First-principles data

crystal; symmetry; method; result
Cr2Se2IBr; Ama2; r2SCAN+rVV10; "volume of the unit cell 589.7 Å³; number of atoms in the cell 24"
Fe2RuGe; F-43m; r²SCAN; "unit cell volume 201.8 Å³; number of formula units Z 4; volume per atom 12.61 Å³"